According to DFT-r2SCAN, Li2Ba2TcO6 (space group R-3m, No. 166) has an energy above the hull (EAH) of 51 meV/atom, a cohesive energy Ec of 5.09 eV per atom, a N(EF) of 0.21 per eV per atom, a γ_band of 5.4 mJ/(mol K²) and a density of 5.54 g/cc.